DFT results

[r²SCAN+U] Ba4Y2Fe2O11 (barium yttrium iron oxide) (space group Pmc21): electron DOS effective mass = 6.5 m₀, conduction-band effective DOS at 300 K = 4.1e+20 per cm³, ΔE to next CB (same spin) = 0.00 eV, absolute energy difference between the majority- and minority-spin conduction band edges = 0.67 eV, hole mass = 3.1 m₀, density of states effective mass of holes = 2.5 m₀